## tetragonal Zn4PdMg5 (P4/mmm)
r2SCAN results
L* value: 93
a* value: 0.00
b* value: 4
metric chroma C*ab: 4

## tetragonal AgPt3Fe2 (P4/mmm)
r2SCAN results
L* value: 82
a* value: 0.00
b* value: 1
metric chroma C*ab: 1

## orthorhombic Al6YSr (Pmm2)
r2SCAN results
L* value: 84
a* value: 0.00
b* value: 1
metric chroma C*ab: 1

## tetragonal InAu2CuTe4 (I-42m)
r²SCAN+rVV10 results
L* value: 54
a* value: -5
b* value: -4
metric chroma C*ab: 6

## tetragonal Zn2NiNb (P4/mmm)
r2SCAN results
L* value: 73
a* value: 2
b* value: -10
metric chroma C*ab: 10

## monoclinic Au5Cu2Sr4 (P2/m)
r2SCAN results
L* value: 75
a* value: 0.00
b* value: 2
metric chroma C*ab: 2

## Sc2MgGaN (P4/mmm)
r2SCAN results
L* value: 73
a* value: -2
b* value: -2
metric chroma C*ab: 2

## monoclinic Ga2AgZr2 (C2/m)
r2SCAN results
L* value: 74
a* value: 1
b* value: 3
metric chroma C*ab: 4